Simulation summary

crystal; symmetry; lab value; functional; result
tetragonal TiAu2Cu; P4/mmm, No. 123; -; PBEsol+DMFT; γ 11.592 mJ/(mol K²)
tetragonal Ba2Cu3O4F2; I4/mmm, No. 139; -; r2SCAN; "CV at 50 K 66 J/(mol K); CV at 100 K 140 J/(mol K); CV at 200 K 208 J/(mol K); CV at 298 K 236 J/(mol K); CV at 600 K 263 J/(mol K); CV at 1000 K 271 J/(mol K)"
hexagonal KZn(CO3)F; P-6c2, No. 188; -; r2SCAN; "CV at 50 K 29.4 J/(mol K); CV at 100 K 69.3 J/(mol K); CV at 200 K 107.1 J/(mol K); CV at 298 K 124.6 J/(mol K); CV at 600 K 151.9 J/(mol K); CV at 1000 K 164.5 J/(mol K)"
rhombohedral Sc2GeSe; R-3m, No. 166; -; a learned potential, harmonic, at constant volume, without any electrons' part, on a structure that the potential relaxed and DFT didn't; harmonic phonon heat capacity at 298 K calculated with a machine-learned potential 93.2 J/(mol K)
monoclinic Ti5N2; C2/c, No. 15; -; a learned potential, quasi-harmonic to first order, at constant pressure, without any electrons' part, on a structure that the potential relaxed and DFT didn't; Cp at room temperature (MLIP) 140.0 J/(mol K)
BiNi2FeO6; R3; -; r2SCAN+U; "phonon contribution to the entropy (T = 50 K) 9 J/(mol K); phonon contribution to the entropy (T = 100 K) 39 J/(mol K); phonon contribution to the entropy (T = 200 K) 118 J/(mol K); phonon contribution to the entropy (T = 298 K) 188 J/(mol K); phonon contribution to the entropy (T = 600 K) 341 J/(mol K); phonon contribution to the entropy (T = 1000 K) 463 J/(mol K)"
triclinic BaFeSn2F8; P-1, No. 2; -; r2SCAN+U; "CV at 50 K 84 J/(mol K); CV at 100 K 170 J/(mol K); CV at 200 K 246 J/(mol K); CV at 298 K 271 J/(mol K); CV at 600 K 292 J/(mol K); CV at 1000 K 296 J/(mol K)"
TiBe3; R-3m; density 3.008 g/cm³ (X-ray density); r2SCAN; "ΔE_hull 0.0 meV atom⁻¹; E_coh per atom 4.26 eV/atom; total density of states (TDOS) at EF 0.32 per eV per atom; Sommerfeld parameter γ from the bare DOS at EF 3.08 mJ/(mol K²); ρ 3.04 g/cm^3"